First-principles data

* GaAlPAs (Pmm2), -3% biaxial strain in the (001) plane, other dimensions held: PBEsol min. optical phonon freq. at Γ (imag. as negative) 80.73 cm⁻¹, ⟨ε∞⟩ 10.03, long-wavelength refractive index n∞ averaged over polarisation directions 3.168
* amorphous Si3N4, Ag on Si's site, mean over sites: HSE06 (remark: this method missed its lab check in oxides; a learned potential made the glass; only 3 of 6 sites gave a value) E_vert(-1→0) referenced to the valence band maximum 0.35 eV, vertical transition level (-1 → 0), depth below the conduction band minimum 3.99 eV, E_vert(-2→-1) referenced to the valence band maximum 1.08 eV, vertical transition level (-2 → -1), depth below the conduction band minimum 3.29 eV
* Sr2Pt4ZnSi3 (P-4m2, tetragonal): r2SCAN single-crystal elastic constant C11 176 GPa, single-crystal elastic constant C12 80.4 GPa, single-crystal elastic constant C13 110 GPa, single-crystal elastic constant C33 172 GPa, single-crystal elastic constant C44 50.9 GPa, single-crystal elastic constant C66 10.3 GPa
* NaCu2HfCl8 (P-1): r2SCAN+U+rVV10 heat of formation -1.50 eV atom⁻¹
* CaSe (P6_3/mmc, hexagonal), (10-10) face: r2SCAN surface energy per unit area 0.69 J/m^2
* ordered Mg0.5Zn1.5RhSi (P3m1, trigonal): LDA (remark: doubtful: it includes the strain energy of another functional's geometry) heat of formation -0.47 eV atom⁻¹
* C13H12ClNO2 (P-1, triclinic): r2SCAN+rVV10 single-crystal elastic constant C45 0.7 GPa, single-crystal elastic constant C46 -0.3 GPa, single-crystal elastic constant C56 -0.8 GPa
* amorphous indium-gallium-zinc-oxygen (14.3 at.% In, 14.3 at.% Ga, 14.3 at.% Zn and 57.1 at.% O), W on the Ga site, mean across sites: r2SCAN (remark: the same calculation in HSE06 failed its lab check; a learned potential made the glass; only 1 of 6 sites gave a value) (+1/0) level relative to the valence band maximum 2.50 eV, (0/−1) level relative to the valence band maximum 2.52 eV
* FeTeCl7 (P1, triclinic): r2SCAN+U+rVV10 conduction-band effective mass 34.00 m0
* BaGeTeO6 (P312, trigonal), N on the O site, growth conditions giving the lowest defect formation energy: r2SCAN with HSE06 band edges defect formation energy E^f for a mid-gap Fermi level 4.25 eV
* CaY2Te2Se2 (P2/m, monoclinic): HSE06 theoretical smallest direct gap 1.72 eV, theoretical fundamental gap including spin–orbit effects 1.47 eV, theoretical direct band gap with SOC 1.47 eV
* HfPd2Bi (P4/mmm, tetragonal): r2SCAN Im ε_inter at ħω = 3 eV 17, Im ε_inter at ħω = 5 eV 11
* Np2Ir3Zn (R-3m, rhombohedral): r2SCAN Np 6d PDOS at EF (states/eV/Np atom) 0.37, Np 5f PDOS at EF (states/eV/Np atom) 0.86, Ir 5d PDOS at EF (states/eV/Ir atom) 0.54, Zn 3d PDOS at EF (states/eV/Zn atom) 0.018
* CdSbP (C2, monoclinic), ε_[100] = +1.5%, uniaxial: HSE06 theoretical minimum direct band gap 1.374 eV, strain energy 1.100 meV/atom, axial stress under uniaxial loading (tensile positive) 0.871 GPa
* Eu2RhH7 (C2/c, monoclinic): r2SCAN 5d orbital population per Eu atom (occupied states) 1.4, Eu 5d-band center vs. EF (occupied states) -4.54 eV, 4f orbital population per Eu atom (occupied states) 6.9, Eu 4f-band center vs. EF (occupied states) -0.26 eV, 4d orbital population per Rh atom (occupied states) 8.2, Rh 4d-band center vs. EF (occupied states) -4.31 eV
* PdNb2S2Se4 (C2/m, monoclinic), neutral interstitial O, relative to the pure elements, supercell of 27 atoms: rVV10 E_f -0.60 eV
* Pb3Bi2Se2S4 (R-3m, rhombohedral): r2SCAN+rVV10 energy above the convex hull 5 meV/atom, E_coh per atom 3.49 eV atom⁻¹, ρ 7.40 g/cm^3, energy of formation including the spin-orbit interaction -0.455 eV atom⁻¹
* a-Al0.56Si0.3P0.14Ox: r2SCAN+rVV10 (remark: a learned potential made the glass; the cells have voids) ε∞ 2.44, static dielectric constant (electronic + ionic) 5.90
* Na2CuGaF7 (C2/c, monoclinic): r2SCAN shifted to the HSE06 gap n (λ = 589 nm, E nearly ⊥ ab) 1.40, index of refraction for b-polarized light (589 nm) 1.40, refractive index for 589 nm light polarised at an angle of 3° to the a-axis 1.43
* NaBr (100) [Fm-3m]/LaOS (201) [Cmce] interface: r2SCAN+rVV10 interfacial work of separation 0.480 J/m^2, shortest distance across the interface 2.22 Å, interface dipole barrier -0.647 eV
* RbYGeS3 (P2_1/m, monoclinic): r2SCAN+rVV10 dNN(Ge–S) 2.31 Å, dNN(Y–S) 2.70 Å, dNN(Rb–S) 3.32 Å
* AgCu4NiIn2 (Pm, monoclinic): PBEsol heat of formation 0.00 eV atom⁻¹
* GeO2 (Ima2, orthorhombic): r2SCAN (remark: signs depend on the cell's orientation) piezoelectric charge constant (d15) 7.3 pC/N, piezoelectric charge constant (d24) 7.1 pC/N, piezoelectric charge constant (d31) 3.7 pC/N, piezoelectric charge constant (d32) 1.5 pC/N, piezoelectric charge constant (d33) -8.1 pC/N
* Fe4Ni15Sb (P4/mmm, tetragonal): r2SCAN average Bader volume of Fe 10.2 Å³, average Bader volume of Ni 11.2 Å³, average Bader volume of Sb 15.9 Å³